Computed values

PBEsol run on YZnGa (Imm2), -2% uniaxial strain parallel to [001] finished: lattice constant a = 4.372 Å, lattice constant b = 7.131 Å, lattice constant c = 7.349 Å, density = 6.494 g/cm³, mean distance to the nearest neighbour = 2.661 Å, shortest distance from Y to its first shell of neighbours = 2.992 Å
r2SCAN+rVV10 run on C₂₂H₁₈CuLu₂N₂O₁₈ (P1̄) finished: elastic constant (C24) = 1.7 GPa, elastic constant (C25) = 3.1 GPa, elastic constant (C26) = -0.1 GPa, elastic constant (C34) = 0.3 GPa, elastic constant (C35) = 7.8 GPa, elastic constant (C36) = 4.2 GPa
r2SCAN run on CoPdAs6 (C2/m) finished: nearest neighbours (Co–As) = 2.34 Å, nearest neighbours (Pd–As) = 2.47 Å
r2SCAN run on α-cristobalite GeO₂ (P4₁2₁2) finished: theoretical band gap = 4.20 eV [measured: GeO2 (amorphous): optical gap 5.63 eV]
r2SCAN+U run on CaCrO(PO₄) (C2/c) finished: vibrational free energy (50 K) = 86 meV/atom, vibrational free energy (100 K) = 85 meV/atom, vibrational free energy (200 K) = 78 meV/atom, vibrational free energy (298 K) = 65 meV/atom, vibrational free energy (600 K) = -8 meV/atom, vibrational free energy (1000 K) = -157 meV/atom
PET-MAD-S 1.6 (machine-learned potential) run on Ba₂MgBi₂ (Ibam) finished: volume = 40.2 Å³ per atom
r2SCAN run on Zn₃MnS₄ (P3m1) finished: hole mass (in the ab plane) = 4.5 m_e
LDA (VWN) run on cubic CaSiO₃ perovskite, -1.5% uniaxial strain parallel to [001] finished: hole mass (harmonic mean over directions) = 0.869 m_e
r2SCAN+rVV10 run on amorphous La₀.₆₂Hf₀.₃₈O₀.₉₃₅N₀.₅₀₃ (remark: a learned potential made the glass) finished: electronic dielectric constant = 5.13, static dielectric constant = 23.7
r2SCAN+rVV10 run on Tl₃NpCl₆ (P2₁/c) finished: energy above hull = 37 meV/atom, cohesive energy = 3.69 eV/atom, density = 5.62 g/cm³, formation energy with spin-orbit coupling = -1.626 eV/atom
r2SCAN run on ReP₃ (Pnma) finished: density = 7.47 g/cm³, energy above competing phases = 13 meV/atom, cohesive energy = 4.84 eV/atom [measured: ReP3 (phase not stated): density 7.3 g/cm³ (pycnometer)]
r2SCAN with spin–orbit coupling run on GaTe (R3̄m), n-type conduction (remark: The undoped crystal's own electrons and holes change the coefficient by 10 μV/K or more up to 10¹⁸ per cm³ at 600 K and up to 10¹⁹ at 900 K, and the second set's often at heavier doping and lower temperature too. Those values hang on the gap, and on giving electrons and holes the same relaxation time. r2SCAN usually makes a gap too narrow. HSE06 gives these bands a gap of 0.69 eV) finished: Seebeck coefficient at 300 K (doping 1e+18 per cm³) = -421 μV/K, Seebeck coefficient at 300 K (doping 1e+19 per cm³) = -229 μV/K, Seebeck coefficient at 300 K (doping 1e+20 per cm³) = -78 μV/K
r2SCAN+U and HSE06 run on β-CrAsO₄ finished: strongest infrared line = 711 cm-1, strongest infrared line's intensity = 729 km/mol, total infrared intensity = 4534 km/mol, highest polar longitudinal frequency = 952 cm-1
r2SCAN with spin–orbit coupling run on MgCd₇Te₈ (F4̄3m) finished: undoped Seebeck coefficient with scattering by density of states (600 K) = -961 μV/K, undoped Seebeck coefficient with scattering by density of states (900 K) = -639 μV/K
MACE-MPA-0 (machine-learned potential) run on Ti₂SbS (R3m) finished: formation energy = -0.88 eV per atom
PBEsol run on Hf₂RhCu₃ (P4mm) finished: lowest optical phonon at the zone centre (negative if imaginary) = 77.28 cm⁻¹
HSE06 run on LaTa4O12 (Im-3m) finished: theoretical gap of one spin = 3.79 eV
HSE06 run on Na₂DyYS₄ (P2/m) (remark: 4f levels left out) finished: theoretical least direct gap = 3.23 eV
r2SCAN run on Ti6HgBi (Pm-3) finished: bulk modulus = 108 GPa
r2SCAN run on Y₄O₄S₃ (Amm2), T = 600 K finished: frequency below which heat is carried (50%) = 73 cm-1, frequency below which heat is carried (90%) = 352 cm-1
r2SCAN run on Re₄Al₁₁ (P1̄) finished: interband ε2 (0.5 eV) = 6.9, interband ε2 (0.75 eV) = 5.1, interband ε2 (1 eV) = 5.1, interband ε2 (1.25 eV) = 5.3, interband ε2 (1.5 eV) = 5.7, interband ε2 (2 eV) = 11
r2SCAN run on PbDyCuSe₃ (Pnma) finished: bulk modulus = 52 GPa
HSE06 run on ilmenite CdSnO3 (R-3), neutral Sn-on-Cd antisite, 40-atom cell finished: theoretical widest gap near the Fermi level = 1.857 eV, theoretical gap between filled and empty levels = 1.283 eV [measured: undoped CdSnO3 (ilmenite, R-3): band gap 3.07 eV]
HISS run on Mo₃Ru₂Ni (P6̄m2), (112̄0) slab, 8.2 Å slab finished: theoretical band gap = 0.00 eV
r2SCAN run on LaAgSn (P6₃/mmc) finished: states at Fermi level with spin-orbit coupling = 0.17 per eV per atom
r2SCAN run on LuIrH₃ (Cmcm) finished: plasma frequency = 4.62 eV, rms Fermi velocity = 10.4 ×10⁵ m/s, resistivity times mean free path = 24.2 ×10⁻¹⁶ Ω m², lowest plasma frequency = 0.78 eV, highest plasma frequency = 7.90 eV, resistivity times mean free path along best axis = 8.25 ×10⁻¹⁶ Ω m²
r2SCAN run on Y3RhPt2In2Sn (Amm2) finished: elastic constant (C44) = 44.6 GPa, elastic constant (C55) = 54.6 GPa, elastic constant (C66) = 55.5 GPa
r2SCAN run on Sc₂PaIO₈ (Cmmm) finished: energy above hull = 127 meV/atom, cohesive energy = 5.92 eV/atom, density = 6.01 g/cm³, formation energy with spin-orbit coupling = -2.722 eV/atom
r2SCAN run on CaRu(PO₄)₂ (C2/m) finished: mean Bader basin volume (Ca) = 12.5 Å³, mean Bader basin volume (Ru) = 10.6 Å³, mean Bader basin volume (P) = 2.9 Å³, mean Bader basin volume (O) = 14.6 Å³
r2SCAN+U run on Cs₅NiO₂(O₂)₂ (P1̄) finished: density = 4.64 g/cm³, states at Fermi level = 0.401 per eV per atom
r2SCAN+rVV10 run on tetragonal MoO₂(100)/tetragonal NiSi₃P₄(102) interface finished: shortest distance across = 1.64 Å, interface dipole = 1.22 eV
r2SCAN+U shifted to the HSE06 gap run on NiGaAlO₄ (Imma) finished: onset of direct absorption at 1 per μm = 4.93 eV, theoretical onset above band gap = 1.13 eV, onset of direct absorption at 10 per μm = 5.52 eV, direct absorption at 589 nm = 0.00 per μm, efficiency of an ideal solar cell 0.5 μm thick by direct absorption = 0.0 %